Computed values

Within WC, monoclinic Pd6AgAu3Sb2 [Cm, monoclinic] is found to have a volume of the unit cell (Z = 2) of 399.8 Å³.

orthorhombic Cu2S [Cmcm, orthorhombic] was studied in r2SCAN+rVV10, where its volume of the unit cell equals 189.5 Å³, its number of atoms in the cell equals 12 and its volume per atom equals 15.79 Å³.

Within optB86b-vdW, cubic double perovskite Ba2MgWO6 is found to have a volume of the unit cell of 533.6 Å³, a number of formula units Z of 4 and a volume per atom of 13.34 Å³.

Within r2SCAN, triclinic K2Sn2Se5O [P1, triclinic] is found to have a volume of the unit cell (Z = 1) of 305.8 Å³ and a volume per atom of 30.58 Å³.

orthorhombic Rb2SbF5 [Cmcm, orthorhombic] was studied in r2SCAN, where its volume of the unit cell equals 596.7 Å³ and its number of formula units Z equals 4.

Within SCAN, chalcopyrite CuAlSe2 [I-42d, tetragonal] is found to have a volume of the unit cell (16 atoms) of 344.3 Å³.

tetragonal ScBi2O4Cl [P4/mmm, tetragonal] was studied in r2SCAN, where its volume of the unit cell equals 126.5 Å³ and its number of atoms in the cell equals 8.

Within MACE-MPA-0 (machine-learned potential), hexagonal Y3LuHf8Zr4 [P-6m2, hexagonal] is found to have a volume of the unit cell (16 atoms) of 392.5 Å³ and a volume per atom of 24.53 Å³.

tetragonal Hf3FeIr2 [P4/mmm, tetragonal] was studied in SOGGA, where its volume of the unit cell equals 97.77 Å³ and its number of formula units Z equals 1.

Within r2SCAN, orthorhombic ZnBeSe2 [Pmn21, orthorhombic] is found to have a volume of the unit cell of 953.8 Å³, a number of atoms in the cell of 48 and a volume per atom of 19.87 Å³.

Within GFN1-xTB (tight binding), GeSi7 [Cmm2] is found to have a volume of the unit cell of 374.1 Å³ and a number of formula units Z of 2.

hexagonal CaWB4 [P6/mmm, hexagonal] was studied in r2SCAN, where its volume of the unit cell equals 59.88 Å³, its number of formula units Z equals 1 and its volume per atom equals 9.980 Å³.

orthorhombic W2IrNi [Pmm2, orthorhombic] was studied in MACE-MPA-0 (machine-learned potential), where its volume of the unit cell equals 57.05 Å³ and its number of atoms in the cell equals 4.

Within r2SCAN, tetragonal MgSb2 [I4/mcm, tetragonal] is found to have a volume of the unit cell (12 atoms) of 305.7 Å³.

Within r2SCAN, tetragonal Ti2CoCuSn2 [P-4m2, tetragonal] is found to have a volume of the unit cell (Z = 1) of 104.9 Å³.

Within PBEsol, Cd5ZnSe2S2Te2 [Cm] is found to have a volume of the unit cell (24 atoms) of 666.8 Å³.